compound & symmetry & case & theory & result \\
\hline
C & Fd-3m & Ge on C's site next to Mg on C's site & r²SCAN & donor level (0/+) above Ev 0.20 eV; acceptor level (-/0) above Ev 3.88 eV; double acceptor level (2-/-) above Ev 4.37 eV \\
Li2CuPdF6 & P1, triclinic & - & r²SCAN & m*_DOS (electrons) 11 m_0; Nc at 300 K 8.8e+20 cm⁻³; energy offset of the next same-spin conduction band 0.38 eV; effective hole mass 7.8 m_0; effective hole mass for density of states calculations 7.3 m_0; hole effective density of states (Nv) at 300 K 5e+20 cm⁻³ \\
MgZrNb2O8 & P2, monoclinic & - & r²SCAN & ρ 5.11 g/cm3; E_compound − E_competing phases 20 meV atom⁻¹; cohesive energy of the solid 6.74 eV atom⁻¹ \\
C15H16N2O5S & P-1, triclinic & - & r²SCAN+rVV10 & energy above the hull (EAH) 245 meV atom⁻¹; cohesive energy of the solid 4.87 eV atom⁻¹; ρ 1.49 g/cm3 \\
PdMo13S26 & R3, rhombohedral & V_S⁰ & r²SCAN+rVV10 & net magnetic moment of the vacancy supercell relative to the pristine supercell 0.00 Bohr magnetons \\
SrInPaO5 & C2/c, monoclinic & - & r²SCAN with spin–orbit coupling & valence-band spin-splitting energy 0.00 meV; coefficient α of the SOC-induced valence-band spin splitting 0.00 eV Å; spin splitting of the conduction band 0.00 meV; spin-splitting parameter α of the conduction band 0.00 eV Å \\
CsTl2TaO4 & Imm2, orthorhombic & - & HSE06 & computed direct gap Eg^dir 3.98 eV; computed E_gap with SO coupling 3.90 eV; computed direct band gap with SOC 3.90 eV \\
La2Pt4ZnAs3 & P-4m2, tetragonal & - & r²SCAN & ρλ product along the least favorable axis 27.7 ×10⁻¹⁶ Ω m² \\
CdZnTe2 & I-42d, tetragonal & Sm_Cd, in the growth that favours it most & r²SCAN+rVV10 with HSE06 band edges & E_form (EF at midgap) 1.34 eV \\
AgCu2AlSe4 & I-42m, tetragonal & - & r²SCAN & computed band-gap energy 0.00 eV \\
Ca2NiSi2 & C2/m & - & r²SCAN & formation energy -0.55 eV atom⁻¹ \\
Ba3GeS5 & Pnma, orthorhombic & - & r²SCAN+rVV10 & average electron effective mass 0.90 m_0 \\